Q: What does r²SCAN give for the neutral V_{Ho} defect in TaHoEu2O6 (space group P21/c, monoclinic) (Ho-rich conditions)?
A: The formation energy is 3.65 eV.

Task: estimate the r²SCAN result for Sn2ZrHf3C2 (space group P3m1, trigonal).
Answer: bulk modulus 145 GPa

Q: What does r2SCAN + SOC give for electrons in GaO (space group P41212)?
A: The Seebeck coefficient at 600 K (doping 1e+18 per cm³) is -707 μV/K, the Seebeck coefficient at 600 K (doping 1e+19 per cm³) is -509 μV/K, the Seebeck coefficient at 600 K (doping 1e+20 per cm³) is -315 μV/K and the Seebeck coefficient at 600 K (doping 1e+21 per cm³) is -144 μV/K.

Task: estimate the GGA-PBEsol result for BiCuSrS3 (space group Cmcm, orthorhombic).
Answer: static dielectric constant 33.8

Q: What does r²SCAN give for a Ga3Ir2NiZr2Hf(131) slab (space group Amm2, orthorhombic) (terminated by 2 Ir, with HfZr beneath)?
A: The work function is 4.24 eV.

Task: estimate the r²SCAN result for Au2Ca3 (space group P-3m1, trigonal).
Answer: resistivity from phonons at 300 K (in the basal plane) 33.04 μΩ cm, resistivity from phonons at 300 K (along c) 24.71 μΩ cm, electron-phonon coupling constant λ 0.339 and electrons' mean free path at 300 K 8.097 nm

Task: estimate the r²SCAN result for AgGaCr2O8 (space group P-3) (remark: has imaginary modes; without LO-TO splitting).
Answer: highest zone-center phonon 1030 cm⁻¹

Q: What does r2SCAN+rVV10 give for ZnKAs (space group P63/mmc, hexagonal) (absolute temperature 600 K)?
A: The median free path (heat carriers) is 12 nm, the median speed (heat carriers) is 2.6 km/s and the median lifetime (heat carriers) is 4.0 ps.

Q: What does r2SCAN+rVV10 give for AuAgCs2Cl6 (space group Fm-3m, cubic)?
A: The nearest neighbours (Au–Cl) is 2.53 Å, the nearest neighbours (Ag–Cl) is 2.58 Å and the nearest neighbours (Cs–Cl) is 3.61 Å.

Task: estimate the HSE result for the Si_{Hf}–C_{O} center in m-HfO2.
Answer: binding energy (positive if they attract) (C_O(+4) + Si_Hf(0) → C_O–Si_Hf(+4)) 2.97 eV, binding energy (positive if they attract) (C_O(+3) + Si_Hf(0) → C_O–Si_Hf(+3)) 3.04 eV, binding energy (positive if they attract) (C_O(+2) + Si_Hf(0) → C_O–Si_Hf(+2)) 3.32 eV and binding energy (positive if they attract) (C_O(-2) + Si_Hf(0) → C_O–Si_Hf(-2)) 1.33 eV

Q: What does GGA-PBEsol give for W2MgCaO8 (space group I-4, tetragonal)?
A: The highest zone-centre vibration of the computed cell is 896.0 cm⁻¹.

Q: What does SOGGA give for Ti3HfN4 (space group Pm-3m, cubic)?
A: The density of states within about 0.2 eV of the Fermi level is 0.414 states/eV per atom.

Q: What does r2SCAN+U give for YTiO3 (space group Cc)?
A: The electron density of states mass is 3.6 m_e, the effective density of conduction states at 300 K is 1.7e+20 per cm³, the distance to the next conduction band of its spin is 0.07 eV, the hole mass is 42 m_e, the hole density of states mass is 19 m_e and the effective density of valence states at 300 K is 2.1e+21 per cm³.

Task: estimate the r²SCAN result for Ba2Rh3O8 (space group C2/m).
Answer: electron density of states mass 5.4 m_e, effective density of conduction states at 300 K 3.1e+20 per cm³, distance to the next conduction band of its spin 0.03 eV, hole mass 4.8 m_e, hole density of states mass 7.5 m_e and effective density of valence states at 300 K 5.1e+20 per cm³

Q: What does r²SCAN give for the Pb/diamond(001) interface?
A: The interface energy is 4.47 J/m².

Q: What does EV93 give for La2LiC3O9F (space group P-6m2, hexagonal)?
A: The calculated band gap is 3.67 eV.